DFT results

| Compound | Space group | Functional | Result |
|---|---|---|---|
| α-Ta5Si3 | - | r2SCAN | average partial charge on tantalum by Bader partitioning 0.76 e; average partial charge on silicon by Bader partitioning -1.27 e |
| MgHg2S3 | P3m1 | r2SCAN | CBM effective mass 0.09 m_e |